Computed values

Cd$_2$BeO$_3$ (Cmc2$_1$) by PBEsol => K$_0$ 134 GPa